Simulation summary

Calculations on Sr4CoN3 (space group C2/m) with r2SCAN yield a volume of the unit cell (Z = 2) of 347.0 Å³.